First-principles data

## Ca$_2$PdSi$_2$ (C2/m, no. 12)
DFT-r2SCAN results
formation energy relative to the convex hull: 25 meV atom⁻¹
cohesive energy of the solid: 4.24 eV/atom
electronic DOS g(E$_F$): 0.40 per eV per atom
γ$_{band}$: 4.65 mJ/(mol K²)
mass per unit volume: 3.87 g/cm3

## Co$_3$MnSi$_4$Tb$_2$ (C222, no. 21)
PBEsol+DMFT results
Sommerfeld coefficient: 20.08 mJ/(mol K²)

## Ba$_2$Hg$_3$Sb$_2$ (C2/m, no. 12)
r2SCAN+rVV10 results
formation energy relative to the convex hull: 6 meV atom⁻¹
cohesive energy of the solid: 2.50 eV/atom
electronic DOS g(E$_F$): 0.05 per eV per atom
γ$_{band}$: 0.77 mJ/(mol K²)
mass per unit volume: 8.46 g/cm3
DFT+SOC formation energy: -0.763 eV/atom

## CMoNTa (Pmn2$_1$, no. 31), lattice fixed to that of TaNbCN
PBEsol+DMFT results
Sommerfeld coefficient: 5.376 mJ/(mol K²)

## As$_2$BaIrRu (I$\bar{4}$m2, no. 119), (100)-oriented surface, 8.2-Å-thick slab
PBEsol+DMFT results
Sommerfeld coefficient: 9.350 mJ/(mol K²)

## Au$_2$CuIn$_3$La$_3$ (P$\bar{6}$2m, no. 189)
DFT-r2SCAN results
formation energy relative to the convex hull: 0.0 meV atom⁻¹
cohesive energy of the solid: 4.06 eV/atom
electronic DOS g(E$_F$): 0.48 per eV per atom
γ$_{band}$: 10.26 mJ/(mol K²)
mass per unit volume: 9.04 g/cm3
DFT+SOC formation energy: -0.772 eV/atom

## In$_3$Pd$_2$Sr (C2/m, no. 12)
DFT-r2SCAN results
formation energy relative to the convex hull: 37 meV atom⁻¹
cohesive energy of the solid: 3.49 eV/atom
electronic DOS g(E$_F$): 0.41 per eV per atom
γ$_{band}$: 5.76 mJ/(mol K²)
mass per unit volume: 7.67 g/cm3

## PdPt$_3$Zn (P2$_1$/m, no. 11)
DFT-r2SCAN results
formation energy relative to the convex hull: 100 meV atom⁻¹
cohesive energy of the solid: 4.74 eV/atom
electronic DOS g(E$_F$): 1.12 per eV per atom
γ$_{band}$: 13.20 mJ/(mol K²)
mass per unit volume: 16.82 g/cm3
DFT+SOC formation energy: -0.207 eV/atom

## Gd2B4O9 (P-1)
DFT-r2SCAN results
entropy of lattice vibrations at 50 K: 10 J/(mol K)
entropy of lattice vibrations at 100 K: 44 J/(mol K)
entropy of lattice vibrations at 200 K: 120 J/(mol K)
entropy of lattice vibrations at 298 K: 194 J/(mol K)
entropy of lattice vibrations at 600 K: 380 J/(mol K)
entropy of lattice vibrations at 1000 K: 548 J/(mol K)

## Hf$_3$P$_4$V (P3m1, no. 156)
PBEsol+DMFT results
Sommerfeld coefficient: 15.648 mJ/(mol K²)

## In5Bi3 (Cmmm)
r2SCAN+rVV10 results
formation energy relative to the convex hull: 109 meV atom⁻¹
cohesive energy of the solid: 2.53 eV/atom
electronic DOS g(E$_F$): 0.54 per eV per atom
γ$_{band}$: 10.16 mJ/(mol K²)
mass per unit volume: 8.80 g/cm3
DFT+SOC formation energy: 0.076 eV/atom

## SSc$_4$SiTe$_2$ (P2/m, no. 10)
DFT-r2SCAN results
formation energy relative to the convex hull: 20 meV atom⁻¹
cohesive energy of the solid: 4.95 eV/atom
electronic DOS g(E$_F$): 0.43 per eV per atom
γ$_{band}$: 8.16 mJ/(mol K²)
mass per unit volume: 4.63 g/cm3
DFT+SOC formation energy: -1.414 eV/atom